Q: What does vdW-DF3-opt1 give for Cl1 In1 (P6₃/mmc)?
A: The volume of the unit cell is 152.6 Å³, the number of formula units Z is 2 and the volume per atom is 38.14 Å³.

Q: What does r²SCAN+U give for F7 Mn6 O5 (P1)?
A: The volume of the unit cell (Z = 1) is 207.2 Å³.

Task: estimate the CHGNet 0.3.0 (machine-learned potential) result for K1 Mn3 O6 (C2/m).
Answer: volume of the unit cell 297.6 Å³ and number of formula units Z 2

Q: What does PET-OMat-S (machine-learned potential) give for Sc2Zr2FeRuCo2 (I4mm)?
A: The volume of the unit cell is 257.7 Å³ and the number of formula units Z is 2.

Q: What does PBEsol give for Al1 As2 Ga1 (Pmn2₁)?
A: The volume of the unit cell is 182.6 Å³ and the number of formula units Z is 2.

Task: estimate the PET-MAD-S 1.6 (machine-learned potential) result for Ge1 Mo1 Si3 Zr1 (Amm2).
Answer: volume of the unit cell (Z = 2) 181.1 Å³

Task: estimate the MACE-MPA-0 (machine-learned potential) result for Ba1 O4 Rh1 Sr1 (I4mm).
Answer: volume of the unit cell (Z = 2) 211.7 Å³

Task: estimate the r²SCAN+SOC result for SrAl2P2 (R-3m).
Answer: volume of the unit cell (hexagonal axes) 342.4 Å³ and number of atoms in the cell 15

Q: What does PBEsol give for ordered Ga₀.₆₂₅In₀.₃₇₅N (P3m1)?
A: The volume of the unit cell (16 atoms) is 205.9 Å³ and the volume per atom is 12.87 Å³.

Q: What does r²SCAN give for Ge1 Sn6 (P1̄)?
A: The volume of the unit cell is 467.6 Å³ and the number of atoms in the cell is 14.

Task: estimate the PBEsol+D3(BJ) result for Cd1 Mg1 S2 (P3m1).
Answer: volume of the unit cell 92.17 Å³ and number of formula units Z 1

Q: What does r²SCAN give for Co1 Ga2 Mn4 V1 (R3m)?
A: The volume of the unit cell (hexagonal axes, Z = 3) is 323.0 Å³.

Task: estimate the HSE12 result for Ba2 In1 (P6̄2m).
Answer: volume of the unit cell 422.3 Å³ and number of formula units Z 3

Q: What does PBEsol give for Mg1 O4 Zn3 (Amm2)?
A: The volume of the unit cell is 198.3 Å³ and the number of formula units Z is 2.

Q: What does r²SCAN give for Cu2 La2 Pd5 (P4/mmm)?
A: The volume of the unit cell is 164.1 Å³ and the number of atoms in the cell is 9.

Task: estimate the LDA result for Bi2O3 (R-3c).
Answer: volume of the unit cell (hexagonal axes) 472.3 Å³ and number of formula units Z 6

Q: What does PET-OMAD-S+D3(BJ) (machine-learned potential) give for Nb1 O4 Sb1 (Pnna)?
A: The volume of the unit cell is 317.8 Å³, the number of atoms in the cell is 24 and the volume per atom is 13.24 Å³.

Task: estimate the r²SCAN+D4 result for 1T-GeTe2 (P-3m1).
Answer: volume of the unit cell 85.68 Å³ and number of atoms in the cell 3

Task: estimate the r²SCAN+rVV10 result for Cl4 Cs1 H1 Tl2 (Fmm2).
Answer: volume of the unit cell (32 atoms) 938.6 Å³ and volume per atom 29.33 Å³

Task: estimate the vdW-DF2 result for FeB-type ZrSi.
Answer: volume of the unit cell 149.4 Å³ and number of atoms in the cell 8

Task: estimate the r²SCAN result for Cd2 Ru1 Sb1 (P4₂/mnm).
Answer: volume of the unit cell 359.4 Å³ and number of atoms in the cell 16

Task: estimate the HSE06+D3(BJ) result for Ge1 In1 Te3 (R3̄).
Answer: volume of the unit cell (hexagonal axes) 884.6 Å³ and number of formula units Z 6

Task: estimate the r²SCAN result for Li3MgNiO2F3 (P4/nmm).
Answer: volume of the unit cell 171.8 Å³ and number of atoms in the cell 20

Task: estimate the r²SCAN result for Ge2 H6 K1 Rb1 (Pm).
Answer: volume of the unit cell 178.9 Å³, number of formula units Z 1 and volume per atom 17.89 Å³